Q: What does r2SCAN+U+rVV10 give for CrF7V (C2221)?
A: The cell volume V (Z = 4) is 410.8 Å³.

Q: What does r2SCAN+rVV10 give for Ar2F3K3 (I4/mmm)?
A: The cell volume V is 393.4 Å³, the number of formula units Z is 2 and the volume per atom is 24.59 Å³.

Task: estimate the PBEsol result for C2Ge4PbSi5 (Cm).
Answer: cell volume V (24 atoms) 444.4 Å³ and volume per atom 18.52 Å³

Task: estimate the PET-OMAD-S+D3(BJ) (machine-learned potential) result for HfS4Se6Sn4 (P3m1).
Answer: cell volume V 337.7 Å³ and number of formula units Z 1

Task: estimate the PET-OMAD-S (machine-learned potential) result for Li2PtGa (F-43m).
Answer: cell volume V 214.7 Å³ and number of formula units Z 4

Q: What does PET-MAD-S 1.6 (machine-learned potential) give for AlAsGa5N5 (P3m1)?
A: The cell volume V is 153.0 Å³ and the number of formula units Z is 1.

Task: estimate the r2SCAN+U+rVV10 result for CuI6MoV (P42/m).
Answer: cell volume V 623.0 Å³ and number of atoms in the cell 18

Task: estimate the PET-MAD-S 1.6 (machine-learned potential) result for BrCsF6 (R-3m).
Answer: cell volume V (hexagonal axes, 24 atoms) 440.8 Å³ and volume per atom 18.37 Å³

Q: What does r2SCAN give for BaInMgSr (F-43m)?
A: The cell volume V (16 atoms) is 595.2 Å³ and the volume per atom is 37.20 Å³.

Task: estimate the EAM (force field) result for NiAl (R-3m).
Answer: cell volume V (hexagonal axes, Z = 3) 73.42 Å³ and volume per atom 12.24 Å³

Q: What does r2SCAN+rVV10 give for C18H18O5 (C2)?
A: The cell volume V (82 atoms) is 720.8 Å³.

Q: What does CHGNet 0.3.0 (machine-learned potential) give for AlB2-type B2Nb (P6/mmm)?
A: The cell volume V is 28.27 Å³ and the number of formula units Z is 1.

Q: What does r2SCAN give for K2AuO (Pnnm)?
A: The cell volume V (16 atoms) is 379.5 Å³ and the volume per atom is 23.72 Å³.

Q: What does PBEsol give for CaGa3Ir (I4mm)?
A: The cell volume V (Z = 2) is 189.6 Å³.

Task: estimate the PET-MAD-S 1.6 (machine-learned potential) result for Mg2PtSn (P63/mmc).
Answer: cell volume V 156.1 Å³ and number of formula units Z 2

Q: What does PBE give for Al8Cu3La2Pd6 (R-3m)?
A: The cell volume V (hexagonal axes, 57 atoms) is 945.1 Å³.

Task: estimate the WC result for CuRhZr4 (Cmmm).
Answer: cell volume V (12 atoms) 225.6 Å³

Q: What does r2SCAN give for NbO3Ti (R-3)?
A: The cell volume V (hexagonal axes, 30 atoms) is 329.4 Å³.

Task: estimate the r2SCAN result for Ca2HgSi (Fm-3m).
Answer: cell volume V 398.4 Å³ and number of formula units Z 4

Task: estimate the PBE result for Li2PtO3 (C2/m).
Answer: cell volume V 230.6 Å³ and number of formula units Z 4

Task: estimate the r2SCAN result for Ti2TaNbCu2Al10 (I4/mmm).
Answer: cell volume V 494.9 Å³ and number of atoms in the cell 32

Q: What does PBEsol give for Ge3Si3N8 (R3)?
A: The cell volume V (hexagonal axes) is 443.0 Å³ and the number of formula units Z is 3.

Q: What does vdW-DF3-opt2 give for Br2CaSb2 (R-3m)?
A: The cell volume V (hexagonal axes, Z = 3) is 506.7 Å³ and the volume per atom is 33.78 Å³.

Task: estimate the AM05 result for β-NOTa.
Answer: cell volume V 126.9 Å³, number of atoms in the cell 12 and volume per atom 10.58 Å³